Computed values

When orthorhombic lanthanum iron oxide LaFe3O6 (#45) is calculated with r²SCAN, the density is 5.52 g/cc, the formation energy ΔE_cp relative to the most competing phases is 119 meV atom⁻¹ and the cohesive energy E_c is 5.62 eV per atom.
We ran r²SCAN on Ta3Ru2Pt (Pmma) and found that its mean imaginary part of the interband dielectric function from 800 to 2500 nm is 42.